First-principles data

Crystal & Symmetry & Theory & Remark & Result \\
\hline
monoclinic Cs₂Na₂P₂S₆ & C2/m & r2SCAN+rVV10 & - & conventional cell volume (24 atoms) 717.4 Å³ \\
tetragonal Fr₂AgAuCl₆ & I4/mmm & r2SCAN+rVV10 & - & conventional cell volume (Z = 2) 582.4 Å³ \\
trigonal TiNbPS & P3m1 & r²SCAN & - & conventional cell volume 61.92 Å³; number of atoms in the cell 4; volume per atom 15.48 Å³ \\
monoclinic Fe₄CoMn & Pm & GGA-PBEsol & - & conventional cell volume 64.91 Å³; number of formula units Z 1 \\
trigonal TlMoO₄ & P3̄m1 & GGA-PBEsol & - & conventional cell volume 227.5 Å³; number of formula units Z 2 \\
tetragonal K₂ZrCl₄Br₂ & I4/m & r²SCAN & - & conventional cell volume 540.1 Å³; number of formula units Z 2; volume per atom 30.01 Å³ \\
orthorhombic Ca₃MgGa & Cmcm & r²SCAN & - & conventional cell volume 601.2 Å³; number of atoms in the cell 20 \\
ZrTi2NbN4 & P2/m & PET-MAD-S 1.6 (machine-learned potential) & - & conventional cell volume 83.78 Å³; number of atoms in the cell 8 \\
monoclinic InGa₃AsSb₃ & Pm & r²SCAN & - & conventional cell volume 230.7 Å³; number of formula units Z 1 \\
rocksalt silver(I) fluoride & - & GGA-PBE & - & conventional cell volume 126.1 Å³; number of formula units Z 4; volume per atom 15.76 Å³ \\
NbF4 & C2/m & r2SCAN+rVV10 & - & conventional cell volume 259.6 Å³; number of formula units Z 4; volume per atom 12.98 Å³ \\
monoclinic La₆PS₅ & C2/m & r²SCAN & - & conventional cell volume 620.7 Å³; number of formula units Z 2; volume per atom 25.86 Å³ \\
tetragonal TaZn₃ & P4/mmm & r²SCAN & - & conventional cell volume (Z = 1) 59.11 Å³ \\
Cs2ZnInBi2 & Ibam & r2SCAN+rVV10 & - & conventional cell volume 912.7 Å³; number of formula units Z 4; volume per atom 38.03 Å³ \\
rhombohedral Cd₂HgZn₂S₅ & R3m & PET-OMAD-S+D3(BJ) (machine-learned potential) & - & conventional cell volume (hexagonal axes) 656.6 Å³; number of atoms in the cell 30; volume per atom 21.89 Å³ \\
trigonal ThRuI & P3̄m1 & r²SCAN & - & conventional cell volume (6 atoms) 191.5 Å³ \\
triclinic Ba₈Bi₂O₁₁ & P1̄ & r²SCAN & - & conventional cell volume (Z = 1) 455.7 Å³ \\
cubic NaLiAgP & F4̄3m & PET-MAD-S 1.6 (machine-learned potential) & - & conventional cell volume 262.8 Å³; number of formula units Z 4 \\
CaRu2Al3 & P4/mmm & HSE & - & conventional cell volume 98.02 Å³; number of formula units Z 1 \\
Pb4SeTe3 & R-3m & GGA-PBEsol & - & conventional cell volume (hexagonal axes) 781.9 Å³; number of formula units Z 3 \\
monoclinic TiVS₃ & P2₁/m & MACE-MPA-0 (machine-learned potential) & - & conventional cell volume (Z = 2) 165.7 Å³ \\
hexagonal Sr₂Ca₃Si₇ & P6̄2m & r²SCAN & - & conventional cell volume 281.2 Å³; number of atoms in the cell 12 \\
trigonal WCdInF₆ & P312 & vdW-DF-cx & doubtful: the cells may be in different spin or electronic states, so their differences needn't come from the stated change & conventional cell volume 180.0 Å³; number of formula units Z 1 \\
monoclinic BaAs₂P & C2/m & HSE & - & conventional cell volume (Z = 4) 431.6 Å³ \\